Simulation summary

[DFT-LDA] Hg3ZnS2Te2 (Pmm2), +2.4% biaxial strain in the (001) plane: softest optical mode frequency at q = 0 (negative if unstable) = 14.35 cm⁻¹
[hybrid DFT (HSE06)] CoPSe (P2_13): softest optical mode frequency at q = 0 (negative if unstable) = 167.6 cm⁻¹